Calculated properties

When a randomly substituted solid solution of SrₓCa₁₋ₓTa₂O₆ (x = 0.667) in #62 is calculated with DFT-HSE06, the band gap from the valence band maximum to the conduction band edge near k = (0, 0.25, 0) is 5.22 eV.